Simulation summary

According to r2SCAN+U, TiV7O12 (space group P1) has a convex hull distance ΔE_hull of 2 meV atom⁻¹ and a mass per unit volume of 4.86 g/cm^3.

According to r2SCAN+rVV10, KAuBr2 (space group R-3m) has a convex hull distance ΔE_hull of 153 meV atom⁻¹, an atomisation energy per atom of 2.85 eV atom⁻¹, a mass per unit volume of 3.92 g/cm^3 and a formation energy with SOC of -0.906 eV atom⁻¹.

At the r2SCAN+rVV10 level, Ac6US12 (space group R-3) shows a convex hull distance ΔE_hull of 82 meV atom⁻¹, an atomisation energy per atom of 5.75 eV atom⁻¹, a mass per unit volume of 5.84 g/cm^3 and a formation energy with SOC of -2.282 eV atom⁻¹.

According to r2SCAN+U+rVV10, LiTlMoBr6 (space group P-3) has a convex hull distance ΔE_hull of 60 meV atom⁻¹, a mass per unit volume of 4.99 g/cm^3 and a formation energy with SOC of -0.946 eV atom⁻¹.

According to r2SCAN+rVV10, RbTlMnSe2 (space group C2/m) has a convex hull distance ΔE_hull of 40 meV atom⁻¹, an atomisation energy per atom of 3.36 eV atom⁻¹, a mass per unit volume of 5.34 g/cm^3 and a formation energy with SOC of -0.931 eV atom⁻¹.

At the r2SCAN+rVV10 level, Cs2RbBi (space group P6_3/mmc) shows a convex hull distance ΔE_hull of 15 meV atom⁻¹, an atomisation energy per atom of 1.75 eV atom⁻¹, a mass per unit volume of 4.31 g/cm^3 and a formation energy with SOC of -0.515 eV atom⁻¹.

According to r2SCAN meta-GGA, AcZn3N3 (space group P6_3/m) has a convex hull distance ΔE_hull of 0.0 meV atom⁻¹, an atomisation energy per atom of 3.65 eV atom⁻¹, a mass per unit volume of 7.21 g/cm^3 and a formation energy with SOC of -0.461 eV atom⁻¹.

At the r2SCAN meta-GGA level, Ca3ThZr2N6 (space group C2/m) shows a convex hull distance ΔE_hull of 43 meV atom⁻¹, an atomisation energy per atom of 6.04 eV atom⁻¹, a mass per unit volume of 5.93 g/cm^3 and a formation energy with SOC of -1.684 eV atom⁻¹.

According to r2SCAN meta-GGA, Ca2V2O7 (calcium pyrovanadate) (space group P-1) has a convex hull distance ΔE_hull of 0.0 meV atom⁻¹, an atomisation energy per atom of 6.05 eV atom⁻¹ and a mass per unit volume of 3.38 g/cm^3.

According to r2SCAN+U, Sr2EuFeO5 (space group Fmmm) has a convex hull distance ΔE_hull of 67 meV atom⁻¹ and a mass per unit volume of 6.01 g/cm^3.

At the r2SCAN+rVV10 level, Rb2AgSnBr5 (space group Cmc21) shows a convex hull distance ΔE_hull of 25 meV atom⁻¹, an atomisation energy per atom of 3.01 eV atom⁻¹, a mass per unit volume of 4.47 g/cm^3 and a formation energy with SOC of -1.263 eV atom⁻¹.

At the r2SCAN meta-GGA level, ZrPO4 (space group Cm) shows a convex hull distance ΔE_hull of 101 meV atom⁻¹, an atomisation energy per atom of 6.36 eV atom⁻¹ and a mass per unit volume of 3.74 g/cm^3.